Crystal; Space group; Method; Result
KCdCl2F; P21/m; r²SCAN+rVV10; "volume of the unit cell (Z = 2) 229.8 Å³; volume per atom 22.98 Å³"
Pb2SnClF5; Cm; r²SCAN+rVV10; "volume of the unit cell 312.1 Å³; number of formula units Z 2"
karrooite (MgTi2O5); Cmcm; rev-vdW-DF2; volume of the unit cell (32 atoms) 366.7 Å³
CaInFeF6; P312; r²SCANh; volume of the unit cell (9 atoms) 158.3 Å³